We ran HSE on AgPt2Si (C2/m) (keeping the RhPt2Si lattice) and found that its calculated band gap is 0.0 eV.
When AsBa3Bi2Na3 (P-62m) is calculated with HSE, the calculated band gap is 0.9 eV.
When β-HNSr(010) surface (9.7 Å thick film) is calculated with HSE12, the calculated band gap is 2.2 eV.
When NaO6PtSr3 (R-3c) is calculated with r²SCAN, the calculated band gap is 0.0 eV.
When BaPdTe (P63/mmc) is calculated with r²SCAN+rVV10, the calculated band gap is 0.3 eV.
We ran HISS+SOC on CuHfNi4 (F-43m) and found that its calculated band gap is 0.0 eV.
We ran r²SCAN+rVV10 on NH4TiOF3 (Pma2) and found that its calculated band gap is 3.4 eV.
We ran HSE on Cl5I2K2Pu2 (I4/mmm) and found that its calculated band gap is 0.0 eV.
When the (010) surface of La2AgCu (Pmn21) (7.5 Å film) is calculated with HSE12, the calculated band gap is 0.0 eV.
We ran HSE on M-type GdO4Ta and found that its calculated band gap is 5.7 eV.
We ran r²SCAN on Ga5PdZr (P4/mmm) and found that its calculated band gap is 0.0 eV.
When Si2Te (P2/c) is calculated with HSE06+D3, the calculated band gap is 0.1 eV.
We ran r²SCAN on Ba4Bi3MnO12 (Im-3m) and found that its calculated band gap is 0.0 eV.
When NaLi3Mg4F12 (Im-3) is calculated with r²SCAN, the calculated band gap is 8.3 eV.
When C14H14O3 (P-1) is calculated with r²SCAN+rVV10, the calculated band gap is 2.2 eV.
When Ca2Zn3Ga4Sn (P-4m2) is calculated with r²SCAN, the calculated band gap is 0.0 eV.
We ran r²SCAN+rVV10 on AgS5Sr2U (Cmc21) and found that its calculated band gap is 0.5 eV.
When BO5SbZn (C2/c) is calculated with HSE, the calculated band gap is 4.4 eV.
When C6H9FO4 (P212121) (at 2 gigapascals) is calculated with HSE06+D3(BJ), the calculated band gap is 6.0 eV.
When wakefieldite (O4VY) is calculated with r²SCANh, the calculated band gap is 4.3 eV. In experiments on O4VY (I41/amd), the optical gap is 4.0 eV (approximate absorption edge).
When BaSrAl4Ge4 (Cmmm) is calculated with HSE, the calculated band gap is 0.0 eV.
When F5OV2 (Pc) is calculated with HSE, the calculated band gap is 2.7 eV.
When Mg3O4Zn (Pm-3m) is calculated with HSE, the calculated band gap is 4.2 eV.
We ran DD-RSH-CAM on Ag2GeMgS4 (I-4) and found that its calculated band gap is 2.9 eV.
We ran HISS on hexagonal Gd2O3 (P-3m1) (-2.4% biaxial strain parallel to (10-10)) and found that its calculated band gap is 6.0 eV. When unstrained Gd2O3 (Ia-3) is measured, the band gap is 5.3 eV (approximate).
We ran GLLB-SC on Bi2S2Te (C2/m) (+0.75% uniaxial deformation along [100]) and found that its calculated band gap is 2.2 eV.
When Ag2Al2Te3S (C2) is calculated with HSE, the calculated band gap is 2.2 eV.
We ran r²SCAN+U on Tl2PuI2Br4 (C2/m) and found that its calculated band gap is 1.0 eV.
When GaGeSe (R-3m) is calculated with HSE, the calculated band gap is 1.0 eV.
We ran r²SCAN+rVV10 on Mo2Te6Ti (C2/m) and found that its calculated band gap is 0.0 eV.
When AlCu2InS4 (I-4) is calculated with HSE, the calculated band gap is 2.1 eV.
When O12Rh2S3 (R-3) is calculated with HSE, the calculated band gap is 3.6 eV.